First-principles data

r2SCAN0 predicts that HgMg₃Se₄ (#215) (+2.4% biaxial strain in the (111) plane, other dimensions held) has a computed band gap of 2.93 eV.